crystal  space group  theory  remark  result
K$_2$SiTe$_3$O$_{12}$  R$\bar{3}$m, No. 166  DFT-r2SCAN  -  conventional cell volume (hexagonal axes) 714.4 Å³; number of atoms in the cell 54
MgBeO$_2$  I$\bar{4}$2d, No. 122  r²SCAN+rVV10  -  conventional cell volume 143.7 Å³; number of atoms in the cell 16; volume per atom 8.980 Å³
LaTiPt$_2$Ga  I$\bar{4}$m2, No. 119  r²SCAN+SOC  -  conventional cell volume 199.1 Å³; number of atoms in the cell 10; volume per atom 19.91 Å³
CdMgTe2  P3m1  PET-MAD-S 1.6 (machine-learned potential)  -  conventional cell volume (4 atoms) 137.9 Å³; volume per atom 34.48 Å³
Hf$_2$SnS$_6$  P$\bar{3}$m1, No. 164  r²SCAN+rVV10  -  conventional cell volume (9 atoms) 203.4 Å³
Ba₂CuTeO₆  C2/m, No. 12  B3LYP  it relaxed far from the starting structure  conventional cell volume 607.2 Å³; number of formula units Z 4
HfPtS4  P2/m  PBE+D3(BJ)  -  conventional cell volume 118.4 Å³; number of atoms in the cell 6; volume per atom 19.74 Å³
SnBr$_2$  Pbcn, No. 60  r²SCAN+rVV10  -  conventional cell volume 432.5 Å³; number of atoms in the cell 12
Cs$_3$Sc$_2$ThTe$_6$  C2/m, No. 12  r²SCAN+rVV10  -  conventional cell volume (Z = 2) 889.0 Å³
NbRuN  P4/nmm, No. 129  DFT-PBEsol  -  conventional cell volume 70.56 Å³; number of formula units Z 2
CsTa₃O₆(SeO₃)₂  P-3m1, No. 164  r²SCAN0  -  conventional cell volume 280.3 Å³; number of formula units Z 1
Sc$_2$ZnAl$_2$  P4/mbm, No. 127  DFT-r2SCAN  -  conventional cell volume (10 atoms) 190.2 Å³